Simulation summary

formula  space group  system  method  result
MnP-type ZrTe  -  -  DFT-r2SCAN  bulk modulus 91 GPa
Li<sub>2</sub>HgGeS<sub>3</sub>Se  P1, #1  ordering with P1 symmetry, 67% of pairs unlike  DFT-HSE06  energy relative to the Cm order 2.830 meV/atom
Ni<sub>3</sub>In<sub>4</sub>  C2/m, #12  -  DFT-r2SCAN  width of hyperbolic range 0.00 eV; mean interband ε2 from 800 to 2500 nm 31
RbPbInCl<sub>6</sub>  P-31c, #163  -  r2SCAN+rVV10  elastic constant (C11) 32.6 GPa; elastic constant (C12) 25.2 GPa; elastic constant (C13) 12.5 GPa; elastic constant (C33) 12.1 GPa; elastic constant (C44) 8.4 GPa; elastic constant (C15) 3.6 GPa